crystal  space group  method  flatness of the Wulff construction  area-averaged γ of the equilibrium crystal shape (ECS) [J/m^2]
wurtzite indium antimonide  #186  r2SCAN+rVV10  1  0.53